{"formula": "Cs2 Sn2 Te3", "sg": "#199", "xc": "r2SCAN meta-GGA", "volume [Å3/atom]": 56.8}
{"formula": "KCuAu2S2", "sg": "P21/m", "xc": "DD-r2SCANH with spin-orbit coupling", "minimum direct energy gap less the fundamental gap with the dielectric-dependent hybrid DD-r²SCANH [eV]": 0.41}